First-principles data

- KZn4(BO3)3 [P2/c]: r²SCAN isochoric heat capacity (50 K) 71 J/(mol K), isochoric heat capacity (100 K) 144 J/(mol K), isochoric heat capacity (200 K) 231 J/(mol K), isochoric heat capacity (298 K) 286 J/(mol K), isochoric heat capacity (600 K) 366 J/(mol K), isochoric heat capacity (1000 K) 400 J/(mol K)
- Dy2RhSi3 (dysprosium rhodium silicide) [P63/mmc]: r²SCAN energy above hull 0.0 meV/atom, states at Fermi level 0.25 per eV per atom, unenhanced Sommerfeld coefficient 3.60 mJ/(mol K²), density 7.52 g/cm³
- NdNiAl2 intermetallic [Cmcm], -1% uniaxial strain along [001]: PBEsol+DMFT electronic heat capacity coefficient γ 5.816 mJ/(mol K²)
- nickel trialuminide (NiAl3) [Pmmm]: PBEsol+DMFT electronic heat capacity coefficient γ 3.932 mJ/(mol K²)
- Fe2TiAl intermetallic [P4/mmm]: r²SCAN energy above hull 89 meV/atom, cohesive energy 4.62 eV/atom, states at Fermi level 0.52 per eV per atom, unenhanced Sommerfeld coefficient 4.88 mJ/(mol K²), density 5.91 g/cm³
- HfV3P2 [I4mm], +0.75% biaxial strain in the (110) plane: PBEsol+DMFT electronic heat capacity coefficient γ 15.792 mJ/(mol K²)
- In3PO4 [P63]: r²SCAN isochoric heat capacity (50 K) 66.4 J/(mol K), isochoric heat capacity (100 K) 103.2 J/(mol K), isochoric heat capacity (200 K) 136.0 J/(mol K), isochoric heat capacity (298 K) 155.2 J/(mol K), isochoric heat capacity (600 K) 182.4 J/(mol K), isochoric heat capacity (1000 K) 192.8 J/(mol K)
- Zr2Rh4Pt2B (zirconium rhodium platinum boride) [I4/mmm]: r²SCAN energy above hull 0.0 meV/atom, cohesive energy 6.59 eV/atom, states at Fermi level 0.55 per eV per atom, unenhanced Sommerfeld coefficient 11.70 mJ/(mol K²), density 12.52 g/cm³, formation energy with spin-orbit coupling -0.948 eV/atom
- amorphous Hf64Si22Zr14 oxide: r2SCAN+rVV10 (remark: a learned potential made the glass) vibrational entropy at 300 K 2.27 k_B per atom, zero-point energy 75.5 meV/atom
- Sc2ZrCu3 intermetallic [Cmmm]: r²SCAN energy above hull 31 meV/atom, cohesive energy 4.44 eV/atom, states at Fermi level 0.74 per eV per atom, unenhanced Sommerfeld coefficient 10.44 mJ/(mol K²), density 6.02 g/cm³
- Mo2In2C (molybdenum indium carbide) [P63/mmc], -1% biaxial strain in the (0001) plane: PBEsol+DMFT electronic heat capacity coefficient γ 5.170 mJ/(mol K²)
- CoNi5 intermetallic [P4/mmm]: PBEsol+DMFT electronic heat capacity coefficient γ 117.66 mJ/(mol K²)
- TmZn2 intermetallic [Imma]: r²SCAN isochoric heat capacity (50 K) 31.5 J/(mol K), isochoric heat capacity (100 K) 56.7 J/(mol K), isochoric heat capacity (200 K) 69.3 J/(mol K), isochoric heat capacity (298 K) 72.3 J/(mol K), isochoric heat capacity (600 K) 74.1 J/(mol K), isochoric heat capacity (1000 K) 74.7 J/(mol K)
- Sr4Ti3TaO12 [Im-3m]: r2SCAN+U energy above hull 3 meV/atom, states at Fermi level 0.15 per eV per atom, unenhanced Sommerfeld coefficient 7.2 mJ/(mol K²), density 5.85 g/cm³, formation energy with spin-orbit coupling -3.427 eV/atom
- Ca3Mg2In2 intermetallic [Immm]: r²SCAN energy above hull 43 meV/atom, cohesive energy 2.42 eV/atom, states at Fermi level 0.41 per eV per atom, unenhanced Sommerfeld coefficient 6.72 mJ/(mol K²), density 3.26 g/cm³
- LiGaBr3 (lithium gallium bromide) [P21/m]: r2SCAN+rVV10 vibrational entropy (50 K) 37.0 J/(mol K), vibrational entropy (100 K) 87.0 J/(mol K), vibrational entropy (200 K) 158.5 J/(mol K), vibrational entropy (298 K) 205.0 J/(mol K), vibrational entropy (600 K) 290.0 J/(mol K), vibrational entropy (1000 K) 353.0 J/(mol K)